First-principles data

At the r²SCAN+rVV10 level, SrIr [P63/mmc] shows an E_above_hull of 42 meV per atom, a cohesion energy of 5.03 eV atom⁻¹, a Fermi-level density of states of 0.73 per eV per atom, a Sommerfeld parameter γ from the bare DOS at EF of 3.44 mJ/(mol K²), a volumetric mass density of 7.05 g/cc and a ΔHf (incl. SOC) of -0.255 eV atom⁻¹.
According to DFT (r2SCAN), tetragonal In8 La2 Rh1 [P4/mmm, #123] has a phonon entropy at 50 K of 84 J/(mol K), a phonon entropy at 100 K of 214 J/(mol K), a phonon entropy at 200 K of 386 J/(mol K), a phonon entropy at 298 K of 492 J/(mol K), a phonon entropy at 600 K of 681 J/(mol K) and a phonon entropy at 1000 K of 821 J/(mol K).
According to DFT (r2SCAN), hexagonal B1 Nb5 Si3 [P6₃/mcm, #193] has an E_above_hull of 0.0 meV per atom, a cohesion energy of 6.57 eV atom⁻¹, a Fermi-level density of states of 0.46 per eV per atom, a Sommerfeld parameter γ from the bare DOS at EF of 9.81 mJ/(mol K²) and a volumetric mass density of 6.99 g/cc.
According to DFT (r2SCAN), Ca3LaAu4 [Im-3m] has an E_above_hull of 37 meV per atom, a cohesion energy of 3.81 eV atom⁻¹, a Fermi-level density of states of 0.67 per eV per atom, a Sommerfeld parameter γ from the bare DOS at EF of 12.72 mJ/(mol K²), a volumetric mass density of 8.94 g/cc and a ΔHf (incl. SOC) of -0.841 eV atom⁻¹.
At the DFT-PBEsol level, A15 Mo₃Ga [Pm3̄n, #223] shows an average linear CTE at room temperature of 6.248 ppm/K, an overall Grueneisen parameter (T = 300 K) of 1.791, a heat capacity Cp at room temperature of 94.24 J/(mol K) and an absolute entropy at 298.15 K of 112.48 J/(mol K).
According to DFT (r2SCAN), D022 niobium trialuminide (NbAl3) has an E_above_hull of 0.0 meV per atom, a cohesion energy of 4.78 eV atom⁻¹, a Fermi-level density of states of 0.13 per eV per atom, a Sommerfeld parameter γ from the bare DOS at EF of 1.24 mJ/(mol K²) and a volumetric mass density of 4.58 g/cc. As measured, NbAl3 (DO22, I4/mmm) has a density of 4.5 g/cm³ (approximate).
According to r²SCAN+rVV10, hexagonal Au1 Na1 Te1 [P6₃/mmc, #194] has an E_above_hull of 19 meV per atom, a cohesion energy of 3.05 eV atom⁻¹, a Fermi-level density of states of 0.03 per eV per atom, a Sommerfeld parameter γ from the bare DOS at EF of 0.21 mJ/(mol K²), a volumetric mass density of 7.48 g/cc and a ΔHf (incl. SOC) of -0.553 eV atom⁻¹.
At the r²SCAN+rVV10 level, orthorhombic Cu3 P1 Te4 [Pmn2₁, #31] shows an E_above_hull of 61 meV per atom, a cohesion energy of 3.26 eV atom⁻¹, a Fermi-level density of states of 0.12 per eV per atom, a Sommerfeld parameter γ from the bare DOS at EF of 2.32 mJ/(mol K²), a volumetric mass density of 6.05 g/cc and a ΔHf (incl. SOC) of -0.009 eV atom⁻¹.
At the DFT (r2SCAN) level, La2YPd2AgIn3 [Amm2] shows an E_above_hull of 18 meV per atom, a cohesion energy of 4.12 eV atom⁻¹, a Fermi-level density of states of 0.58 per eV per atom, a Sommerfeld parameter γ from the bare DOS at EF of 12.33 mJ/(mol K²) and a volumetric mass density of 7.96 g/cc.
At the DFT (r2SCAN) level, orthorhombic B6 Co2 La1 [Immm, #71] shows an E_above_hull of 113 meV per atom, a cohesion energy of 6.01 eV atom⁻¹, a Fermi-level density of states of 0.30 per eV per atom, a Sommerfeld parameter γ from the bare DOS at EF of 6.30 mJ/(mol K²) and a volumetric mass density of 6.41 g/cc.
According to DFT (r2SCAN), orthorhombic ordered Ta₀.₄Nb₀.₆ [Fmmm, #69] has an E_above_hull of 3 meV per atom, a cohesion energy of 7.04 eV atom⁻¹, a Fermi-level density of states of 1.34 per eV per atom, a Sommerfeld parameter γ from the bare DOS at EF of 3.17 mJ/(mol K²), a volumetric mass density of 11.79 g/cc and a ΔHf (incl. SOC) of -0.004 eV atom⁻¹. Experimentally, Ta0.4Nb0.6 (alloy, Im-3m) has a Sommerfeld coefficient of 6.7 mJ/(mol K²).
At the r²SCAN, harmonic, at constant volume level, cubic Ba1 Cd1 [Pm3̄m, #221] shows a harmonic heat capacity CV at 298 K (r2SCAN) of 49.6 J/(mol K).
According to DFT (r2SCAN), tetragonal B2 C1 N1 Ni2 Y2 [P4mm, #99] has an E_above_hull of 3 meV per atom, a cohesion energy of 6.20 eV atom⁻¹, a Fermi-level density of states of 0.39 per eV per atom, a Sommerfeld parameter γ from the bare DOS at EF of 7.36 mJ/(mol K²) and a volumetric mass density of 6.09 g/cc.
At the DFT (r2SCAN) level, orthorhombic Ca1 Ga5 Pd2 [Immm, #71] shows an E_above_hull of 49 meV per atom, a cohesion energy of 3.60 eV atom⁻¹, a Fermi-level density of states of 0.26 per eV per atom, a Sommerfeld parameter γ from the bare DOS at EF of 4.88 mJ/(mol K²) and a volumetric mass density of 6.93 g/cc.
According to r²SCAN+rVV10, a-GeTeSe (atomic ratio Ge:Te:Se = 19:26:55) (remark: a learned potential made the glass) has a vibrational entropy S_vib at room temperature of 5.27 k_B per atom and an E_ZPE of 24.7 meV per atom.
According to r²SCAN+rVV10, In0.5Sn0.28Al0.16Zn0.06O1.61 glass (remark: a learned potential made the glass) has a vibrational entropy S_vib at room temperature of 2.45 k_B per atom and an E_ZPE of 67.2 meV per atom.
According to DFT (r2SCAN), tetragonal Hf10 Sb4 Sn1 V1 [I422, #97] has an E_above_hull of 3 meV per atom, a cohesion energy of 5.59 eV atom⁻¹, a Fermi-level density of states of 0.64 per eV per atom, a Sommerfeld parameter γ from the bare DOS at EF of 24.3 mJ/(mol K²), a volumetric mass density of 11.94 g/cc and a ΔHf (incl. SOC) of -0.480 eV atom⁻¹.
At the DFT (r2SCAN) level, orthorhombic Cr5 Rh1 V6 [Immm, #71] shows an E_above_hull of 29 meV per atom, a cohesion energy of 4.35 eV atom⁻¹, a Fermi-level density of states of 0.60 per eV per atom, a Sommerfeld parameter γ from the bare DOS at EF of 16.9 mJ/(mol K²) and a volumetric mass density of 7.21 g/cc.
At the r²SCAN+rVV10 level, monoclinic Ce1 Se6 Tl2 U2 [C2/m, #12] shows an E_above_hull of 40 meV per atom, a cohesion energy of 4.80 eV atom⁻¹, a Fermi-level density of states of 0.17 per eV per atom, a Sommerfeld parameter γ from the bare DOS at EF of 4.5 mJ/(mol K²), a volumetric mass density of 6.95 g/cc and a ΔHf (incl. SOC) of -1.375 eV atom⁻¹.
According to PBEsol+DMFT, cubic Co3 Cr1 S4 [P4̄3m, #215] has a Sommerfeld coefficient γ of 21.608 mJ/(mol K²).
At the PBEsol+DMFT level, orthorhombic Hf1 Nb1 Si1 [Ima2, #46] shows a Sommerfeld coefficient γ of 4.659 mJ/(mol K²).
According to DFT (r2SCAN), tetragonal Fe2 Ir1 Pt1 [I4/mmm, #139] has an E_above_hull of 5 meV per atom, a cohesion energy of 5.80 eV atom⁻¹, a Fermi-level density of states of 0.51 per eV per atom, a Sommerfeld parameter γ from the bare DOS at EF of 4.80 mJ/(mol K²), a volumetric mass density of 15.24 g/cc and a ΔHf (incl. SOC) of -0.255 eV atom⁻¹.
At the r²SCAN+DMFT at 600 K with a fixed double counting level, tetragonal Al1 Mn2 [I4/mmm, #139] shows a magnetic-ion character at the poorer band edge in DMFT, set to 0 if gapless or if a wide band determines the gap of 0.00 % and an electronic heat capacity coefficient by DMFT of 22.62 mJ/(mol K²).
At the r²SCAN, harmonic, at constant volume level, cubic Ba2 O6 Ta1 Zr1 [Fm3̄m, #225] shows a harmonic heat capacity CV at 298 K (r2SCAN) of 206 J/(mol K).
At the DFT (r2SCAN) level, PdAl2 with Au on 1 of 7 Pd sites and Sb on 4 of 14 Al sites (remark: it fails the test of stability) shows a ΔV/V on formation from the elements of 0.735 %, an enthalpy of formation of -0.511 eV/atom and an energy above the convex hull of competing phases of 0.15 eV/atom.
According to DFT (r2SCAN), Ho2CoGe2 [C2/m] has an E_above_hull of 7 meV per atom, a Fermi-level density of states of 0.57 per eV per atom, a Sommerfeld parameter γ from the bare DOS at EF of 6.70 mJ/(mol K²), a volumetric mass density of 9.17 g/cc and a non-4f contribution to the total magnetic moment of 0.00 μB per formula unit.
According to r²SCAN+rVV10, rhombohedral Ag4 Cd1 Cl8 [R3̄, #148] has an E_above_hull of 50 meV per atom, a cohesion energy of 2.66 eV atom⁻¹, a Fermi-level density of states of 0.59 per eV per atom, a Sommerfeld parameter γ from the bare DOS at EF of 18.2 mJ/(mol K²) and a volumetric mass density of 4.50 g/cc.
At the PBEsol+DMFT level, rhombohedral Ni1 Si4 Ti1 [R3̄m, #166] (+0.75% uniaxial deformation along [112̄0]) shows a Sommerfeld coefficient γ of 5.586 mJ/(mol K²).
At the PBEsol+DMFT level, trigonal Mo3 Se6 Sn1 Te2 [P3m1, #156] (at p = 4.5 GPa) shows a Sommerfeld coefficient γ of 20.12 mJ/(mol K²).
According to DFT (r2SCAN), SrPt12B6 [R-3m] has an E_above_hull of 83 meV per atom, a cohesion energy of 5.99 eV atom⁻¹, a Fermi-level density of states of 0.30 per eV per atom, a Sommerfeld parameter γ from the bare DOS at EF of 13.3 mJ/(mol K²), a volumetric mass density of 14.72 g/cc and a ΔHf (incl. SOC) of -0.315 eV atom⁻¹.
At the DFT (r2SCAN) level, orthorhombic Nb1 Ru2 V3 [Cmmm, #65] shows an E_above_hull of 58 meV per atom, a cohesion energy of 5.80 eV atom⁻¹, a Fermi-level density of states of 0.55 per eV per atom, a Sommerfeld parameter γ from the bare DOS at EF of 7.74 mJ/(mol K²) and a volumetric mass density of 8.87 g/cc.
At the DFT (r2SCAN) level, filled skutterudite LaOs₄As₁₂ shows an E_above_hull of 0.0 meV per atom, a cohesion energy of 4.61 eV atom⁻¹, a Fermi-level density of states of 0.53 per eV per atom, a Sommerfeld parameter γ from the bare DOS at EF of 21.2 mJ/(mol K²), a volumetric mass density of 9.47 g/cc and a ΔHf (incl. SOC) of -0.436 eV atom⁻¹. As measured, it has a Sommerfeld coefficient of 49 mJ/(mol K²) (filled skutterudite).